{"formula": "orthorhombic MgZr3N", "sg": "Pmmm", "case": "P = 4 GPa", "xc": "MACE-MPA-0 (machine-learned potential)", "lowest optical phonon at the zone centre (negative if imaginary) [cm⁻¹]": 105.8}